DFT results

| formula | space group | theory | result |
|---|---|---|---|
| Ni10Mg2As3P | C2, #5 | r2SCAN | unit cell volume 412.6 Å³; number of formula units Z 2; volume per atom 12.89 Å³ |
| Lu2O3 | R3m | r2SCAN+SOC | volume of the conventional unit cell (hexagonal axes) 212.1 Å³; number of formula units Z 3 |
| TaYN2O | Pnma, #62 | r2SCAN+D3(BJ)-ATM | volume of the conventional unit cell 243.6 Å³; number of atoms in the cell 20; volume per atom 12.18 Å³ |
| TcAlLi4O6 | C2, #5 | r2SCAN | unit-cell volume (Z = 2) 206.4 Å³; volume per atom 8.600 Å³ |
| BaSrGa4 | P6/mmm | r2SCAN | unit cell volume 163.4 Å³; number of formula units Z 1 |
| Ir2RhHf4 | R-3m, #166 | r2SCAN | conventional cell volume (hexagonal axes, Z = 3) 401.3 Å³ |
| BaCaSn2 | P21/m | r2SCAN | volume of the conventional unit cell 279.8 Å³; number of formula units Z 2 |
| GeSSe | P3m1 | r2SCAN+D3(BJ) | unit cell volume (3 atoms) 63.28 Å³; volume per atom 21.09 Å³ |
| Pt3Fe13 | Pm-3m, #221 | r2SCAN | volume of the conventional unit cell 202.7 Å³; number of formula units Z 1 |
| AlNi6Ta | P4/mmm, #123 | EAM (force field) | unit cell volume 95.90 Å³; number of formula units Z 1 |
| TaHfSe4 | C2/m, #12 | r2SCAN | unit cell volume 295.7 Å³; number of formula units Z 2 |
| CuAgO | Cmcm, #63 | PBE | volume of the unit cell 172.6 Å³; number of formula units Z 4; volume per atom 14.38 Å³ |
| Ge2Sb2SeSTe3 | Cm, #8 | PET-MAD-S 1.6 (machine-learned potential) | unit-cell volume (18 atoms) 543.8 Å³; volume per atom 30.21 Å³ |
| Am3AcN4 | Cmmm, #65 | r2SCAN | volume of the conventional unit cell 269.3 Å³; number of atoms in the cell 16 |
| Fe2P2O7 | P-1 | r2SCAN+U | unit cell volume (Z = 1) 123.3 Å³; volume per atom 11.21 Å³ |
| cubic SrTiO3 | Pm-3m | rigid-ion Morse (force field) | conventional cell volume 60.36 Å³; number of atoms in the cell 5; volume per atom 12.07 Å³ |